Crystal & Space group & Method & Total spin moment [μB per formula unit] \\
\hline
Sr$_2$CuGaO$_3$S & P4/nmm & r2SCAN & 0.00 \\
SrPtGe2 & Immm & r2SCAN & 0.00 \\